Simulation summary

crystal; symmetry; method; remark; result
CoMnVS4; Imma; WC; another spin order may be lower; total magnetic moment per formula unit 6.52 μB
Sn8HfBa9O27; R-3, #148; r2SCAN; -; total spin moment per formula unit 0.00 μB
CoLaN; P4_2/mmc, #131; r2SCAN; -; total magnetization per formula unit 0.00 Bohr magnetons
Mg2SnCN4; P-3m1, #164; r2SCAN; -; magnetic moment per formula unit 0.00 μB
MnLaSbO; P4/nmm, #129; PBE; not the ground state; magnetic moment per formula unit 3.62 μB
Tc3Mo2WRbCsSb3Se3; P2_1/m, #11; r2SCAN+rVV10; -; total magnetic moment 0.00 μB/formula unit
Mg3SiSe4I2; Pnma, #62; r2SCAN; -; magnetic moment 0.00 μB per formula unit
NiLuGe2; Cmcm, #63; r2SCAN; -; net magnetic moment 0.00 μB per formula unit
GaCr5; Cmmm, #65; r2SCAN; -; total spin moment 0.00 μB/formula unit
InAsSe3; R-3, #148; r2SCAN+rVV10; -; net moment per formula unit 0.00 μB
SnCaSr; P-62m, #189; r2SCAN; -; magnetic moment 0.00 μB per formula unit
Mn2FePtNi2; P4mm; optB88-vdW; another spin order may be lower; magnetic moment 11.68 μB per formula unit
TaTiThBiO8; I-4, #82; HSE06; -; total magnetic moment 0.00 μB/formula unit
Co3Fe2; R-3m, #166; r2SCAN; -; net moment 11.36 μB/formula unit
corundum-type indium(III) oxide; -; PBE; -; net moment 0.00 μB/formula unit
Ni2HfGa; Fm-3m; r2SCAN; -; total magnetic moment 0.00 μB per formula unit